Computed values

r²SCAN predicts that the (10-10) Mg2Pd3Sb surface [P-3m1] (7.8 Å thick) has a density of states within about 0.2 eV of the Fermi level of 0.374 states/eV per atom. r²SCAN predicts that SrRhPtGa2 [I-4m2] has a colour CIELAB (L*) of 81, a colour CIELAB (a*) of -2, a colour CIELAB (b*) of 9 and a colour CIELAB (C*) of 9.